{"formula": "α-PbO2-type SiO2", "xc": "GGA-PBEsol", "unit cell volume [Å³]": 92.50, "number of formula units Z": 4}